First-principles data

compound, symmetry, system, functional, remark, result
Ba3SrRu2O9 (010) surface, C2/c, "terminated by 2 Ba (out of Ba2Ru2) over 2 O, 2 O, 2 Ru (out of Ba2Ru2) and 4 O", DFT (r2SCAN), -, sphere-integrated magnetisation of the outermost ruthenium atoms 1.30 μB
Co4Ni (110) surface, I4/m, terminated by half a layer of Ni over Co, DFT (r2SCAN), -, sphere-integrated magnetisation of the outermost nickel atoms 0.86 μB; sphere-integrated magnetisation of the outermost cobalt atoms 2.07 μB
MnCrSnO6 (100) surface, P4_2nm, terminated by 2 O over O, r2SCAN+U, -, sphere-integrated magnetisation of the outermost manganese atoms 2.59 μB; sphere-integrated magnetisation of the outermost chromium atoms 1.59 μB
CoNiSi (001) surface, Pnma, terminated by Ni over Si, DFT (r2SCAN), -, sphere-integrated magnetisation of the outermost cobalt atoms 1.49 μB
Zr3Fe2Si3 (021) surface, Cmcm, terminated by Zr over Si, DFT (r2SCAN), -, sphere-integrated magnetisation of the outermost iron atoms 2.53 μB
CaMn(CO3)2, R-3, "(01-12) surface, ending in half a plane of O over half a plane of C2O2, half a plane of O and CaMn", r2SCAN+U, -, sphere-integrated magnetisation of the outermost manganese atoms 4.18 μB
Co2CrGa (111) surface, Fm-3m, terminated by half a layer of Ga over Co, DFT (r2SCAN), -, sphere-integrated magnetisation of the outermost cobalt atoms 1.55 μB; sphere-integrated magnetisation of the outermost chromium atoms 1.89 μB
CoPO3F·3H2O (101) surface, P-1, terminated by O over FH, r2SCAN+U+rVV10, -, sphere-integrated magnetisation of the outermost cobalt atoms 2.62 μB
gamma-manganese selenide (10-10) surface, -, terminated by MnSe over MnSe, DFT (r2SCAN), -, sphere-integrated magnetisation of the outermost manganese atoms 4.17 μB
NiNb4S8, P63/mmc, "(10-10) surface, ending in 2 Nb over 4 S", DFT (r2SCAN), -, sphere-integrated magnetisation of the outermost nickel atoms 1.18 μB
Nd4Ni3O8, I4/mmm, "(101) surface, ending in half a plane of O over Nd, O, Nd, O and NiO", r2SCAN+U, 4f moments left out, sphere-integrated magnetisation of the outermost nickel atoms 1.31 μB
AgCuCrF6 (11-1) surface, C2/c, terminated by half a layer of Ag over F and Cu, r2SCAN+U, -, sphere-integrated magnetisation of the outermost copper atoms 0.62 μB; sphere-integrated magnetisation of the outermost chromium atoms 2.38 μB